DFT results

Calculations on Ru3OsGeSi3 in P21 with DFT (r2SCAN) yield a unit cell volume (16 atoms) of 215.0 Å³ and a volume per atom of 13.44 Å³.
With r²SCAN+rVV10, we obtain for ScNa2SbSe4 in R-3m a unit cell volume (hexagonal axes, 24 atoms) of 573.6 Å³.
Calculations on cubic cadmium sulfide in F-43m with r²SCAN+D3(BJ) yield a unit cell volume (Z = 4) of 199.4 Å³.
Calculations on Gd3FeO6 in Cmc21 with DFT (PBE) yield a unit cell volume of 564.0 Å³ and a number of formula units Z of 4.
With HSEsol, we obtain for lutetium oxybromide in P213 a unit cell volume of 214.9 Å³ and a number of formula units Z of 4.
With MACE-MPA-0 (machine-learned potential), we obtain for Ti2SrSnO6 in Amm2 a unit cell volume (Z = 2) of 255.8 Å³ and a volume per atom of 12.79 Å³.
Calculations on Ga2Ag3Fe3 in Pmmm with DFT (PBE) yield a unit cell volume of 119.2 Å³, a number of atoms in the cell of 8 and a volume per atom of 14.90 Å³.
With EAM (force field), we obtain for TiTa in P4/nmm a unit cell volume of 71.72 Å³ and a number of formula units Z of 2.
Calculations on NbNi in P4/mmm with DFT (r2SCAN) yield a unit cell volume of 28.05 Å³, a number of atoms in the cell of 2 and a volume per atom of 14.02 Å³.
With r²SCAN+rVV10, we obtain for C15H10CdO6 in P2/c a unit cell volume of 613.8 Å³ and a number of atoms in the cell of 64.
With DFT (r2SCAN), we obtain for Cu2TiN2 in P-3m1 a unit cell volume of 50.57 Å³ and a number of atoms in the cell of 5.
Calculations on SnSi2Ge3 in I-4m2 with GFN1-xTB (tight binding) yield a unit cell volume of 294.4 Å³ and a number of atoms in the cell of 12.
Calculations on Sc3MgO in Cm with DFT (r2SCAN) yield a unit cell volume of 370.0 Å³ and a number of atoms in the cell of 20.
With DFT (r2SCAN), we obtain for IrTa3Zr2 in P63/mmc a unit cell volume (12 atoms) of 232.0 Å³.
Calculations on InCuNiZr in F-43m with SCAN+rVV10 yield a unit cell volume (Z = 4) of 247.7 Å³.
Calculations on Al3PdNb2 in P63/mmc with DFT (r2SCAN) yield a unit cell volume of 187.2 Å³ and a number of atoms in the cell of 12.